Calculated properties

Pd8AgSn2 (Immm) by r2SCAN meta-GGA -> average interband ε₂ between 800 and 2500 nm 40
MgAu10 (C2/m) by r2SCAN meta-GGA -> average interband ε₂ between 800 and 2500 nm 37
ordered Hf0.5Ti0.5As0.5P0.5 (P-3m1) by r2SCAN meta-GGA -> average interband ε₂ between 800 and 2500 nm 35
Sc2Ir2Zn (Immm) by r2SCAN meta-GGA -> average interband ε₂ between 800 and 2500 nm 32
Mg2Rh2Si (P4/mbm) by r2SCAN meta-GGA -> average interband ε₂ between 800 and 2500 nm 8.7
La6GaSn (P4/mmm) by r2SCAN meta-GGA -> average interband ε₂ between 800 and 2500 nm 44
CaHfCu4Al2 (P-6m2) by r2SCAN meta-GGA -> average interband ε₂ between 800 and 2500 nm 27
SrLaBi (P4/nmm) by r2SCAN+rVV10 -> average interband ε₂ between 800 and 2500 nm 13